* P-3m1 PtTe2(0001) on Pnma IrGe(101): r2SCAN+rVV10 W_sep 1.32 J/m^2, shortest nearest-neighbour distance across the interface 2.67 Å, ΔΦ (PtTe2 relative to IrGe) -0.493 eV
* film of hexagonal PtSb (10-10) on hexagonal AuSn (10-10): r2SCAN+rVV10 W_sep 1.72 J/m^2, shortest nearest-neighbour distance across the interface 2.76 Å, ΔΦ (PtSb relative to AuSn) 0.316 eV
* I4/mcm Ir3Si(001) on Cmcm ZrSi2(010): r2SCAN+rVV10 W_sep 6.06 J/m^2, shortest nearest-neighbour distance across the interface 2.45 Å, ΔΦ (Ir3Si relative to ZrSi2) 1.11 eV
* film of hexagonal TaS2 (0001) on tetragonal MoB (001): r2SCAN+rVV10 W_sep 1.30 J/m^2, shortest nearest-neighbour distance across the interface 1.94 Å, ΔΦ (TaS2 relative to MoB) 1.44 eV
* P-4m2 InGaP2(001) [zincblende (100)] on I-42d CuBS2(110): r2SCAN+rVV10 W_sep 0.434 J/m^2, shortest nearest-neighbour distance across the interface 2.23 Å, dipole potential step across the interface -0.0289 eV
* film of tetragonal AgGaTe2 (110) on monoclinic SrBi2O4 (100): r2SCAN+rVV10 W_sep 0.25 J/m^2, shortest nearest-neighbour distance across the interface 1.93 Å, dipole potential step across the interface 2.00 eV
* film of tetragonal Nb5Si3 (110) on orthorhombic ZnO2H2 (001), fit 2: r2SCAN+rVV10 (remark: this method failed a lab check: work of separation) W_sep 2.25 J/m^2
* BaF2 (110)/Zr (0001) interface: r2SCAN+rVV10 (remark: this method failed a lab check: a work of adhesion's change between two substrates) W_sep 0.89 J/m^2, W_adh (upper limit 2 × metal surface energy) 0.89 J/m^2, equilibrium wetting angle θeq 123 °
* R-3c Zr3O(10-11) on C2/m Ni3Sn4(100): r2SCAN+rVV10 W_sep 3.48 J/m^2, shortest nearest-neighbour distance across the interface 2.10 Å, ΔΦ (Zr3O relative to Ni3Sn4) -1.21 eV
* film of trigonal SiTe2 (10-10) on cubic PbSe (111), fit 3: r2SCAN+rVV10 (remark: this method failed a lab check: work of separation) W_sep 0.256 J/m^2
* Imm2 SrSi6N8(010) on P63/mmc MoTe2(0001): r2SCAN+rVV10 W_sep 0.330 J/m^2, shortest nearest-neighbour distance across the interface 3.26 Å, dipole potential step across the interface 0.351 eV
* film of hexagonal Hf5Ge3 (10-10) on tetragonal Hf5Te4 (110): r2SCAN+rVV10 W_sep 2.34 J/m^2, shortest nearest-neighbour distance across the interface 2.84 Å, ΔΦ (Hf5Ge3 relative to Hf5Te4) 0.348 eV
* Cmcm ZrGe2(021) on C2/c ZnSiO3(010): r2SCAN+rVV10 (remark: this method failed a lab check: work of separation) W_sep 0.85 J/m^2
* LiF (001)/Na (110) interface: r2SCAN+rVV10 (remark: this method failed a lab check: a work of adhesion's change between two substrates) W_sep 0.11 J/m^2, W_adh (upper limit 2 × metal surface energy) 0.11 J/m^2, equilibrium wetting angle θeq 124 °
* film of orthorhombic W2C (101) on hexagonal YSi2 (11-20): r2SCAN+rVV10 W_sep 3.55 J/m^2, shortest nearest-neighbour distance across the interface 2.49 Å, ΔΦ (W2C relative to YSi2) 0.52 eV
* film of hexagonal Sc5Si3 (0001) on hexagonal V2AlC (0001): r2SCAN+rVV10 W_sep 4.22 J/m^2, shortest nearest-neighbour distance across the interface 2.47 Å, ΔΦ (Sc5Si3 relative to V2AlC) -0.718 eV
* film of TiO2 (101) [I41/amd] on orthorhombic CsCuO (110): r2SCAN+rVV10 W_sep 0.489 J/m^2, shortest nearest-neighbour distance across the interface 2.82 Å, dipole potential step across the interface 3.40 eV
* film of trigonal BaMg2P2 (0001) on cubic AlSb (111)B: r2SCAN+rVV10 W_sep 1.15 J/m^2, shortest nearest-neighbour distance across the interface 2.24 Å, dipole potential step across the interface -0.47 eV
* Pm-3m Sr3SnO(100) on Pnma NiSi(001): r2SCAN+rVV10 W_sep 2.05 J/m^2, shortest nearest-neighbour distance across the interface 2.55 Å, ΔΦ (Sr3SnO relative to NiSi) -1.17 eV
* Fm-3m ErAs(100) on Immm Nb3B4(001): r2SCAN+rVV10 W_sep 2.35 J/m^2, shortest nearest-neighbour distance across the interface 2.65 Å, ΔΦ (ErAs relative to Nb3B4) -0.01 eV
* film of tetragonal SrZnF4 (112) on trigonal La2O3 (0001): r2SCAN+rVV10 W_sep 1.38 J/m^2, shortest nearest-neighbour distance across the interface 1.93 Å, dipole potential step across the interface 1.12 eV
* film of orthorhombic SrZrO3 (010) on orthorhombic BaTiO3 (100): r2SCAN+rVV10 W_sep 3.10 J/m^2, shortest nearest-neighbour distance across the interface 1.92 Å, dipole potential step across the interface -2.85 eV
* R-3 CaPtF6(11-20) on P4/nmm PbBrF(001): r2SCAN+rVV10 W_sep 0.31 J/m^2, shortest nearest-neighbour distance across the interface 2.47 Å, dipole potential step across the interface 0.33 eV
* MoN (10−11)/Re (0001) interface: r2SCAN+rVV10 W_sep 4.74 J/m^2, W_adh (upper limit 2 × metal surface energy) 4.74 J/m^2, equilibrium wetting angle θeq 61.4 °, interfacial separation 2.00 Å